Task: estimate the r2SCAN result for tetragonal Cu₆MnTaS₈ (P4̄m2).
Answer: relative change in magnetic moment per unit volumetric strain, (dM/M)/(dV/V) 0.15 and bulk modulus (K) 43.2 GPa

Task: estimate the r2SCAN result for hexagonal Ti₆CoSb₂ (P6̄2m).
Answer: relative change in magnetic moment per unit volumetric strain, (dM/M)/(dV/V) 7.78 and bulk modulus (K) 120 GPa

Task: estimate the r2SCAN result for rhombohedral Ba₄FeOs₂O₁₂ (R3̄m).
Answer: relative change in magnetic moment per unit volumetric strain, (dM/M)/(dV/V) 0.19 and bulk modulus (K) 115 GPa

Q: What does r2SCAN give for monoclinic ZrTi₄Rh (C2/m)?
A: The relative change in magnetic moment per unit volumetric strain, (dM/M)/(dV/V) is 3.63 and the bulk modulus (K) is 127 GPa.

Task: estimate the r2SCAN result for orthorhombic Fe₅Ga₂B₂ (Cmce).
Answer: relative change in magnetic moment per unit volumetric strain, (dM/M)/(dV/V) 0.89 and bulk modulus (K) 168 GPa

Task: estimate the r2SCAN result for Hf2TiGa2 (P4/mbm).
Answer: relative change in magnetic moment per unit volumetric strain, (dM/M)/(dV/V) 0.83 and bulk modulus (K) 127 GPa

Task: estimate the r2SCAN result for hexagonal YSc₃Mg₃ (P6₃/m).
Answer: relative change in magnetic moment per unit volumetric strain, (dM/M)/(dV/V) 0.07 and bulk modulus (K) 47.1 GPa

Q: What does r2SCAN give for tetragonal Fe₄Pt₅Zn (P4/mmm)?
A: The relative change in magnetic moment per unit volumetric strain, (dM/M)/(dV/V) is 0.41 and the bulk modulus (K) is 213 GPa.

Task: estimate the r2SCAN result for cubic Ce₃Ga (Pm3̄m).
Answer: relative change in magnetic moment per unit volumetric strain, (dM/M)/(dV/V) 1.88 and bulk modulus (K) 41.9 GPa

Q: What does r2SCAN give for hexagonal Fe₃SnGe₂ (P6/mmm)?
A: The relative change in magnetic moment per unit volumetric strain, (dM/M)/(dV/V) is 1.03 and the bulk modulus (K) is 115 GPa.

Task: estimate the r2SCAN result for cubic ordered Zr₀.₅Ti₀.₅Fe₂ (F4̄3m).
Answer: relative change in magnetic moment per unit volumetric strain, (dM/M)/(dV/V) 1.09 and bulk modulus (K) 142 GPa

Task: estimate the r2SCAN result for YSc5In6 (Immm).
Answer: relative change in magnetic moment per unit volumetric strain, (dM/M)/(dV/V) 0.52 and bulk modulus (K) 69.5 GPa